Computed values

formula & space group & system & method & remark & result \\
\hline
vanadium tungsten fluoride (VWF$_{6}$) & R$\bar{3}$ & - & r2SCAN + spin-orbit coupling & - & V orbital moment for magnetization along the c axis -0.035 μB; W orbital moment for magnetization along the c axis -0.255 μB; F orbital moment for magnetization along the c axis 0.005 μB; μ$_{orb}$ of V (spins ∥ a) -0.084 μB; μ$_{orb}$ of W (spins ∥ a) -0.386 μB; μ$_{orb}$ of F (spins ∥ a) -0.002 μB \\
CaNb$_{2}$O$_{4}$ (010) [Pbcm] with a CuInO$_{2}$ (01$\bar{1}$2) [R$\bar{3}$m] overlayer & - & - & r2SCAN+rVV10 & - & W$_{sep}$ 1.20 J/m^2; shortest interatomic distance across the interface 2.25 angstrom; interface dipole 1.75 eV \\
DyCr2Si2 & I4/mmm & (103) surface, ending in Cr over Si & DFT-r2SCAN & 4f moments left out & local moment on the chromium atoms nearest the surface 3.38 μB \\
NaSrAmWO$_{6}$ & Cm & - & DFT-r2SCAN & - & modulus of the strontium nuclear quadrupole coupling e²Qq/h 55.9 MHz; max. NQR freq. (Sr) 8.92 MHz; electric field gradient V$_{zz}$ at W -8.12 ×10²¹ V/m²; (V$_{xx}$ − V$_{yy}$)/V$_{zz}$ at the W site 0.14 \\
tin telluride (Sn$_{5}$Te$_{7}$) & C2/m & carbon interstitial (C$_\text{i}$) & r2SCAN+rVV10 & - & effective volume of one added carbon atom 25.9 Å^3; total magnetic moment of the cell with one extra C atom relative to the pristine cell 0.00 μB \\
francium cobalt manganese sulfide (Fr$_{2}$CoMnS$_{4}$) & Fddd & - & r2SCAN+rVV10 & - & average QTAIM atomic volume of Fr 41.5 Å^3; average QTAIM atomic volume of Co 11.7 Å^3; average QTAIM atomic volume of Mn 11.4 Å^3; average QTAIM atomic volume of S 32.2 Å^3 \\
thallium mercury indium chloride (TlHgInCl$_{2}$) & P2$_{1}$/m & - & r2SCAN+rVV10 & - & m*$_{DOS}$ (electrons) 1.7 m0; N$_{C}$ (300 K) 5.5e+19 per cm³; energy distance from the lowest conduction band to the next 0.08 eV; hole eff. mass 1.3 m0; density of states effective mass of holes 1.8 m0; effective density of states for holes at T = 300 K 6.3e+19 per cm³ \\
barium calcium zinc phosphide (BaCaZnP$_{2}$) & Cmc2$_{1}$ & carbon-on-phosphorus substitution (CP), site 4a at 0 0.16 0.55, in the growth that favours it most & r2SCAN+rVV10 with HSE06 band edges & - & ΔH$_{f}$ (E$_{F}$ = E$_{VBM}$ + E$_{g}$/2) 2.67 eV \\
intermetallic HfV$_{2}$Mn$_{3}$ & P4/mmm & - & DFT-r2SCAN & - & absolute local spin moment on Hf including SOC 0.57 μB; absolute local spin moment on V including SOC 2.08 μB; absolute local spin moment on Mn including SOC 3.08 μB; net μ$_{spin}$ (SOC) 3.25 μB per formula unit \\
ZnIn2Cl2F2 & C2/m & - & r2SCAN+rVV10 & - & electric field gradient V$_{zz}$ at Zn -1.30 ×10²¹ V/m²; (V$_{xx}$ − V$_{yy}$)/V$_{zz}$ at the Zn site 0.33; modulus of the zinc nuclear quadrupole coupling e²Qq/h 3.83 MHz; max. NQR freq. (Zn) 1.13 MHz; electric field gradient V$_{zz}$ at In -5.75 ×10²¹ V/m²; (V$_{xx}$ − V$_{yy}$)/V$_{zz}$ at the In site 0.17 \\
intermetallic Pd$_{3}$Ag$_{4}$ & C2/m & - & DFT-r2SCAN & - & real part of the dielectric function at 633 nm -8.0; Im(ε) at 633 nm 16 \\
Hf3GeO8 & Pmmm & - & r2SCAN+D3(BJ) & - & formation energy from the elements -3.2 eV/atom \\
vanadium chromium carbide (VCr$_{2}$C) & Cmcm & dilute Ge impurity & DFT-r2SCAN & it replaces V & solution energy E$_{sol}$ at solute saturation 1.13 eV; volume change of the host lattice 1.8 Å³ per solute atom \\
intermetallic NbCo$_{2}$ & Immm & - & PBEsol+SOC & - & density of states within about 0.2 eV of the Fermi energy 1.356 states/eV per atom; largest single-site spin moment (m$_{max}$) 0.852 μB; magnitude of the largest atomic orbital magnetic moment 0.056 μB \\
SnGeS2 & Pmn21 & - & r2SCAN and r2SCAN+rVV10 & signs depend on the cell's orientation & r$_{51}$^ion 0.56 pm/V; r$_{33}$^ion 3.69 pm/V; r$_{13}$^ion 2.01 pm/V; r$_{23}$^ion -0.15 pm/V; r$_{42}$^ion 0.22 pm/V \\
yttrium aluminum telluride (YAlTe$_{3}$) & Ama2 & - & r2SCAN+rVV10 & - & first-neighbor distance r(Al–Te) 2.58 angstrom; first-neighbor distance r(Y–Te) 3.01 angstrom \\
C$_{9}$H$_{10}$N$_{4}$O$_{4}$ & P$\bar{1}$ & - & r2SCAN+rVV10 & - & stiffness coefficient c$_{44}$ 6.6 GPa; stiffness coefficient c$_{55}$ 14.4 GPa; stiffness coefficient c$_{66}$ 7.4 GPa; stiffness coefficient c$_{14}$ 1.3 GPa; stiffness coefficient c$_{15}$ 2.6 GPa; stiffness coefficient c$_{16}$ 5.3 GPa \\
Hf$_{4}$C$_{3}$N & - & (110) thin film, about 11 Å thick ({100} on the underlying cubic axes), with Ge for the outermost C & DFT-r2SCAN & - & density of states within about 0.2 eV of the Fermi energy 0.293 states/eV per atom \\
RuO(PO$_{4}$) & C2/c & - & DFT-r2SCAN & - & electric field gradient V$_{zz}$ at Ru -13.3 ×10²¹ V/m²; (V$_{xx}$ − V$_{yy}$)/V$_{zz}$ at the Ru site 0.07; modulus of the ruthenium nuclear quadrupole coupling e²Qq/h 148 MHz; max. NQR freq. (Ru) 44.4 MHz; electric field gradient V$_{zz}$ at P -1.09 ×10²¹ V/m²; (V$_{xx}$ − V$_{yy}$)/V$_{zz}$ at the P site 0.74 \\
In$_{3}$GaAs$_{3}$Sb & Amm2 & neutral indium vacancy (VIn) (next to 4 As), 32-atom cell, from the pure elements & DFT-r2SCAN & - & energy of formation 3.7 eV \\
cerium magnesium phosphide (CeMg$_{2}$P$_{2}$) & P$\bar{3}$m1 & - & DFT-r2SCAN & - & average QTAIM atomic volume of Ce 22.6 Å^3; average QTAIM atomic volume of Mg 6.4 Å^3; average QTAIM atomic volume of P 37.0 Å^3 \\
BaZnOS & Cmcm & - & rVV10 & - & formation energy from the elements -1.9 eV/atom \\
Li$_{4}$TeS & P4/mmm & - & DFT-r2SCAN & - & average QTAIM atomic volume of Li 3.8 Å^3; average QTAIM atomic volume of Te 55.5 Å^3; average QTAIM atomic volume of S 43.4 Å^3 \\
Cu2CdSnSe3S & Cm & - & r2SCAN+rVV10 & - & Λ$_{50}$ at 300 K (phonon BTE, r2SCAN) 186.5 nm; four-phonon scattering rate of heat-carrying phonons normalized to their total rate at 300 K (Boltzmann equation, r2SCAN functional) 19.7 % \\